DFT results

nickel metaborate (space group C2/c, no. 15) by r2SCAN+rVV10 → volume of the conventional unit cell (28 atoms) 212.0 Å³
ordered ZrI₀.₅Br₁.₅ (space group Pm, no. 6) by r2SCAN+rVV10 → volume of the conventional unit cell (12 atoms) 331.0 Å³
MgZr₂N₃ (space group Pnma, no. 62) by PBEsol → volume of the conventional unit cell (Z = 4) 273.1 Å³
Hf₄NbCN₄ (space group R3m, no. 160) by PBEsol → volume of the conventional unit cell (hexagonal axes) 340.0 Å³, number of formula units Z 3